Computed values

Sn$_3$GeSe$_8$ [C2/m] by DFT (LDA) => volume of the unit cell 574.6 Å³, number of atoms in the cell 24
Ti2MoSi2 [P4/mbm] by DFT-PBEsol => volume of the unit cell 144.7 Å³, number of formula units Z 2, volume per atom 14.47 Å³
KCaAgSnO$_4$ [P2$_1$/c] by r2SCAN+rVV10 => volume of the unit cell 473.0 Å³, number of formula units Z 4, volume per atom 14.78 Å³
W$_2$Rh$_2$CuAl$_3$ [P4mm] by LAK => volume of the unit cell 118.1 Å³, number of formula units Z 1
Y$_2$Ru$_4$Ge$_2$AsP [Amm2] by DFT-PBEsol (remark: doubtful: it relaxed to a cell whose proportions differ from the given one's by over 8%) => volume of the unit cell (20 atoms) 334.7 Å³, volume per atom 16.73 Å³
SrSm$_3$Si$_4$ [Cmcm] by DFT (r2SCAN) => volume of the unit cell 769.6 Å³, number of formula units Z 4
B20 nickel monosilicide [P2$_1$3] by AM05 => volume of the unit cell (Z = 4) 88.68 Å³
VCoAs [Pnma] by DFT-PBE => volume of the unit cell (Z = 4) 155.2 Å³
Y$_6$ZnGeN$_8$ [P-42m] by r2SCAN+D3(BJ) => volume of the unit cell 260.7 Å³, number of formula units Z 1
Ag$_4$Sc$_4$Cd$_3$InAl$_4$ [Immm] by DFT-PBEsol => volume of the unit cell (Z = 2) 598.1 Å³, volume per atom 18.69 Å³
Ti$_2$VSiP$_5$ [P2$_1$/m] by r2SCAN+rVV10 => volume of the unit cell (18 atoms) 248.8 Å³, volume per atom 13.82 Å³
Li5Ta4O8 [F-43m] by DFT-PBE (remark: doubtful: the cells may differ in a second way, such as a distortion that only some of them made, so their differences needn't come from the stated change) => volume of the unit cell (68 atoms) 649.1 Å³
tetragonal La2AgCuAs4 [P-4m2, No. 115] by MACE-MPA-0 (machine-learned potential) => volume of the unit cell 175.4 Å³, number of formula units Z 1
Zr$_4$MoC$_4$ [I4/m] by DFT (r2SCAN) => volume of the unit cell 247.0 Å³, number of formula units Z 2
Ca$_2$GeSi$_3$ [Imm2] by DFT (r2SCAN) => volume of the unit cell (12 atoms) 252.7 Å³
Ag$_4$Au$_2$In [Cm] by PET-OMAD-S (machine-learned potential) => volume of the unit cell 242.0 Å³, number of atoms in the cell 14
YScN$_2$ [P2/m] by DFT-PBEsol => volume of the unit cell (4 atoms) 51.36 Å³
L12 VIr$_3$ by SCAN => volume of the unit cell (4 atoms) 53.13 Å³
Zn$_2$NCl [P-4m2] by MACE-MPA-0 (machine-learned potential) => volume of the unit cell (4 atoms) 71.82 Å³
Y$_2$Co$_2$C$_3$ [P-4m2] by DFT (r2SCAN) => volume of the unit cell 96.46 Å³, number of atoms in the cell 7
hcp nickel by DFT (r2SCAN) => volume of the unit cell (2 atoms) 21.05 Å³, volume per atom 10.53 Å³
Ag$_3$Cu [R-3m] by DFT-PBEsol => volume of the unit cell (hexagonal axes, Z = 6) 370.6 Å³
ScZn$_3$B [Pm-3m] by PET-MAD-S 1.6 (machine-learned potential) => volume of the unit cell 72.52 Å³, number of formula units Z 1, volume per atom 14.50 Å³
PuBr$_3$F [P1] by r2SCAN+rVV10 => volume of the unit cell (Z = 2) 308.0 Å³